r²SCAN predicts that Nb7Au (P4/mmm) has an intraband plasma frequency of 5.27 eV, an rms Fermi velocity ⟨v_F²⟩^(1/2) of 4.74 ×10⁵ m/s, a product of resistivity and mean free path of 9.26 ×10⁻¹⁶ Ω m², an ω_p,min of 5.18 eV, a maximum plasma frequency of 5.46 eV and a resistivity × MFP along the best axis of 8.37 ×10⁻¹⁶ Ω m². r²SCAN gives Pd2CuZn3 (P4/mmm) an intraband plasma frequency of 7.05 eV, an rms Fermi velocity ⟨v_F²⟩^(1/2) of 9.97 ×10⁵ m/s, a product of resistivity and mean free path of 10.4 ×10⁻¹⁶ Ω m², an ω_p,min of 6.87 eV, a maximum plasma frequency of 7.39 eV and a resistivity × MFP along the best axis of 10.1 ×10⁻¹⁶ Ω m². r²SCAN gives Hf3Pt12Sn (P4/mmm) an intraband plasma frequency of 1.59 eV, an rms Fermi velocity ⟨v_F²⟩^(1/2) of 3.59 ×10⁵ m/s, a product of resistivity and mean free path of 79.2 ×10⁻¹⁶ Ω m², an ω_p,min of 0.81 eV, a maximum plasma frequency of 1.86 eV and a resistivity × MFP along the best axis of 58.9 ×10⁻¹⁶ Ω m². r²SCAN gives TiAgAuIn (I-4m2) an intraband plasma frequency of 3.48 eV, an rms Fermi velocity ⟨v_F²⟩^(1/2) of 4.40 ×10⁵ m/s, a product of resistivity and mean free path of 19.0 ×10⁻¹⁶ Ω m², an ω_p,min of 2.58 eV, a maximum plasma frequency of 3.85 eV and a resistivity × MFP along the best axis of 15.4 ×10⁻¹⁶ Ω m².